Computed values

SrMgGa₄ [P6/mmm] by MS1 → unit-cell volume 129.3 Å³, number of atoms in the cell 6
HfZrTi2Sn2S12 [P1] by r2SCAN+D3(BJ) → cell volume (18 atoms) 391.4 Å³
NbW₇ [P4/mmm] by DFT-r2SCAN → cell volume (8 atoms) 129.0 Å³, volume per atom 16.12 Å³
ScPtCuSn [F4̄3m] by PET-OMat-S (machine-learned potential) → conventional cell volume (Z = 4) 276.9 Å³, volume per atom 17.30 Å³
YAuP [P6̄m2] by DFT-HSE06 → volume of the unit cell 59.62 Å³, number of formula units Z 1, volume per atom 19.87 Å³
Pb₈FeSi₆O₂₁ [C2/c] by r2SCAN+U+rVV10 → unit cell volume 2369 Å³, number of formula units Z 4
Ba₂CaB₂Se₄S₂ [P1̄] by DFT-HSE06 → unit cell volume 292.1 Å³, number of formula units Z 1, volume per atom 26.55 Å³
B6P [R-3m] by DFT-r2SCAN → cell volume V (hexagonal axes, 42 atoms) 366.2 Å³
Pd [Cmcm] by MACE-MPA-0 (machine-learned potential) → volume of the unit cell (4 atoms) 64.76 Å³
B2 MgTl by DFT-r2SCAN → unit-cell volume 47.88 Å³, number of atoms in the cell 2
Tl₂MgSnSe₄ [I4̄2m] by r2SCAN+rVV10 → volume of the unit cell (16 atoms) 440.3 Å³, volume per atom 27.52 Å³
TiPdPtIn [F4̄3m] by DFT-r2SCAN → unit cell volume (16 atoms) 263.8 Å³, volume per atom 16.49 Å³
Zr2Ru3CoSi2Ge [Amm2] by PET-OMat-S (machine-learned potential) → unit-cell volume (Z = 2) 273.5 Å³
LuMoN₃ [Ama2] by SCAN+rVV10 → unit-cell volume 277.5 Å³, number of atoms in the cell 20
Sc₃PO₇ [R3m] by DFT-PBEsol → volume of the conventional unit cell (hexagonal axes) 430.3 Å³, number of formula units Z 3, volume per atom 13.04 Å³
LaPtZnGa₂ [Imm2] by DFT-r2SCAN → unit cell volume (Z = 2) 197.8 Å³, volume per atom 19.78 Å³